{"formula": "chalcopyrite copper indium sulfide", "xc": "r2SCAN", "remark": "signs depend on the cell's orientation", "piezo constant e14 [C/m²]": 0.22, "piezo constant e36 [C/m²]": 0.31}
{"formula": "Cd2Zn2Te3Se", "sg": "No. 5", "xc": "r2SCAN and r2SCAN+rVV10", "remark": "signs depend on the cell's orientation", "ionic contribution to the Pockels coefficient r32 [pm/V]": -0.34, "ionic contribution to the Pockels coefficient r43 [pm/V]": -0.26, "ionic contribution to the Pockels coefficient r61 [pm/V]": 0.49, "ionic contribution to the Pockels coefficient r12 [pm/V]": 0.29, "ionic contribution to the Pockels coefficient r41 [pm/V]": -0.34, "ionic contribution to the Pockels coefficient r52 [pm/V]": -0.23}